Computed values

According to DFT (r2SCAN), Sr₆Mg₇ (R3̄m) has a CIE L* of 88, a CIELAB red-green coordinate a* of 2, a b* of 7 and a CIE 1976 a,b chroma of 7. At the DFT (r2SCAN) level, Ti₄CN (P2/m) shows a CIE L* of 73, a CIELAB red-green coordinate a* of 1, a b* of 5 and a CIE 1976 a,b chroma of 5. According to DFT (r2SCAN), PdPt₄B (C2/c) has a CIE L* of 83, a CIELAB red-green coordinate a* of 1, a b* of 8 and a CIE 1976 a,b chroma of 8. At the DFT (r2SCAN) level, Au₃Zn₅ (C2/m) shows a CIE L* of 90, a CIELAB red-green coordinate a* of -1, a b* of 0.00 and a CIE 1976 a,b chroma of 1. According to DFT (r2SCAN), Sr₃Pt₈In (R3m) has a CIE L* of 79, a CIELAB red-green coordinate a* of 1, a b* of 3 and a CIE 1976 a,b chroma of 3. According to DFT (r2SCAN), CuAg₄Ga₄ (I4/mmm) has a CIE L* of 90, a CIELAB red-green coordinate a* of 0.00, a b* of 1 and a CIE 1976 a,b chroma of 1. At the DFT (r2SCAN) level, Sc₂Pd₉Sb (P4/mmm) shows a CIE L* of 80, a CIELAB red-green coordinate a* of 0.00, a b* of -6 and a CIE 1976 a,b chroma of 6. At the DFT (r2SCAN) level, Mg₅Ag₄Ga₄ (I4/m) shows a CIE L* of 92, a CIELAB red-green coordinate a* of 0.00, a b* of -1 and a CIE 1976 a,b chroma of 1. At the r2SCAN+U level, KCr₂O₄ (P2/m) shows a CIE L* of 35, a CIELAB red-green coordinate a* of 0.00, a b* of -9 and a CIE 1976 a,b chroma of 9. According to r2SCAN+rVV10, AuTe₂F (Cm) has a CIE L* of 73, a CIELAB red-green coordinate a* of -2, a b* of -1 and a CIE 1976 a,b chroma of 2. At the DFT (r2SCAN) level, Sc₂SbSe (Pnma) shows a CIE L* of 66, a CIELAB red-green coordinate a* of -3, a b* of -1 and a CIE 1976 a,b chroma of 4. According to DFT (r2SCAN), Y₃RuIn₃Ge₂ (P6̄2m) has a CIE L* of 74, a CIELAB red-green coordinate a* of 2, a b* of -8 and a CIE 1976 a,b chroma of 8. At the DFT (r2SCAN) level, Y3Pt4Zn2 (C2/m) shows a CIE L* of 76, a CIELAB red-green coordinate a* of 3, a b* of 2 and a CIE 1976 a,b chroma of 4. At the DFT (r2SCAN) level, Ti2Pd9Te (P4/mmm) shows a CIE L* of 83, a CIELAB red-green coordinate a* of 0.00, a b* of 3 and a CIE 1976 a,b chroma of 3. At the DFT (r2SCAN) level, Th₂ScB₆C₃ (P6/mmm) shows a CIE L* of 70, a CIELAB red-green coordinate a* of -2, a b* of 6 and a CIE 1976 a,b chroma of 6. According to DFT (r2SCAN), Ca₅AgGa₂ (I4/mcm) has a CIE L* of 86, a CIELAB red-green coordinate a* of -3, a b* of 2 and a CIE 1976 a,b chroma of 4.